Calculated properties

Calculations on the orthorhombic Sr2SnO4(110) surface (Cmce) (film thickness 7.8 Å) with DFT (PBEsol) yield a surface energy of 1.1 J/m2.
Calculations on interstitial molybdenum (Mo_{i}) diffusion in zinc-blende GaP (q=0) with r2SCAN meta-GGA (remark: If the spin changes on the way, to 4 unpaired electrons, the barrier in r2SCAN could be as low as 1.72 eV; If the spin changes on the way, to 4 unpaired electrons, the barrier in HSE06 could be as low as 1.74 eV; If the spin changes on the way, to 2 unpaired electrons, the barrier in r2SCAN in the smaller cell could be as low as 2.10 eV) yield a migration barrier (in all three dimensions) of 2.35 eV.